{"formula": "half-Heusler LiZnAs", "sg": "F-43m", "case": "-3% biaxial strain in the (001) plane, other dimensions held", "xc": "PBEsol", "mean nearest-neighbour distance [angstrom]": 2.496, "shortest bond length from As to its first coordination sphere [angstrom]": 2.496, "maximum first-shell As–neighbour separation r_max [angstrom]": 2.496}